Within r²SCAN, a (010) slab of orthorhombic CZGeS is found to have a surface energy γ of 0.28 J/m^2.
Within RS-DDH, monoclinic C₆H₆BFO₂ (P2₁/c, monoclinic) (ε_biax = +2% in the (010) plane, all other strains zero) is found to have a theoretical bandgap energy of 6.66 eV.
Within Meep, on r²SCAN, rhombohedral Np₂NiIr₃ (R-3m, rhombohedral) is found to have a contrast for dense lines and spaces on the mask of 93.4 % and a mask ΔBF between two pitches of 9.5 nm.
InV2O5 (Cmcm) was studied in r²SCAN+U, where its principal EFG component Vzz at the In site equals -4.34 ×10²¹ V/m², its In-site field-gradient asymmetry parameter equals 0.95, its unsigned quadrupole coupling constant (QCC) of In equals 81.0 MHz, its max. NQR freq. (In) equals 12.5 MHz, its principal EFG component Vzz at the V site equals -3.44 ×10²¹ V/m² and its V-site field-gradient asymmetry parameter equals 0.78.